{"compound": "monoclinic Ga3Y5", "space_group": "C2/m", "method": "r2SCAN", "Y 4d PDOS at EF (states/eV/Y atom)": 0.72, "Ga 4s PDOS at EF (states/eV/Ga atom)": 0.018, "Ga 4p PDOS at EF (states/eV/Ga atom)": 0.45}
{"compound": "monoclinic C5H4MgN2O5", "space_group": "P21", "method": "r2SCAN+rVV10", "electron effective mass along an axis tilted 6 degrees from [10−1] [m_0]": 4.4, "electron effective mass along an axis tilted 4 degrees from [101] [m_0]": 12, "effective electron mass in the b direction [m_0]": 23}
{"compound": "AuSn (10-11) [P63/mmc] on RuSi (100) [P213]", "method": "r2SCAN+rVV10", "remark": "this method failed a lab check: work of separation", "ideal work of separation [J/m²]": 2.41}
{"compound": "cubic Na3Sb", "system": "+1.5% equibiaxial strain in (001)", "method": "LDA", "energy relative to the unstrained structure [meV/atom]": 0.382, "average in-plane stress (σxx + σyy)/2 (tensile > 0) [GPa]": 0.276}
{"compound": "rhombohedral BiLuO2", "space_group": "R-3m", "method": "HSE06", "theoretical electronic band gap Eg with SOC included [eV]": 0.00}
{"compound": "wurtzite GaN", "space_group": "P63mc", "system": "iron substituting for gallium next to zinc substituting for gallium (FeGa–ZnGa)", "method": "HSE06", "(-/0) defect level above the top of the valence band [eV]": 0.66, "(-/0) defect level below the bottom of the conduction band [eV]": 2.54}
{"compound": "cubic Gd2CaO4", "space_group": "Fd-3m", "method": "r2SCAN", "shear modulus [GPa]": 46, "Young's modulus of elasticity [GPa]": 122}
{"compound": "NbV4Ni4P4", "space_group": "I4/m", "method": "r2SCAN", "average volume of niobium atoms by Bader partitioning [Å3]": 14.3, "average volume of vanadium atoms by Bader partitioning [Å3]": 10.0, "average volume of nickel atoms by Bader partitioning [Å3]": 10.6, "average volume of phosphorus atoms by Bader partitioning [Å3]": 15.1}
{"compound": "monoclinic C6H9N3S2", "space_group": "P21", "system": "-1.5% equibiaxial strain in (001)", "method": "DD-r2SCANH", "theoretical minimum direct band gap [eV]": 3.951}
{"compound": "tetragonal AgPdCaGe2", "space_group": "I-4m2", "method": "r2SCAN", "stiffness matrix element C11 [GPa]": 133, "stiffness matrix element C12 [GPa]": 44.3, "stiffness matrix element C13 [GPa]": 75.0, "stiffness matrix element C33 [GPa]": 140, "stiffness matrix element C44 [GPa]": 34.4, "stiffness matrix element C66 [GPa]": 22.2}
{"compound": "hexagonal BeAu2Pt3Mg3", "space_group": "P-62m", "method": "r2SCAN", "cell volume per atom [Å^3/atom]": 15}
{"compound": "tetragonal CuZr4Si", "space_group": "P4/mcc", "method": "r2SCAN", "stiffness matrix element C11 [GPa]": 175, "stiffness matrix element C12 [GPa]": 95.3, "stiffness matrix element C13 [GPa]": 90.4, "stiffness matrix element C33 [GPa]": 157, "stiffness matrix element C44 [GPa]": 53.6}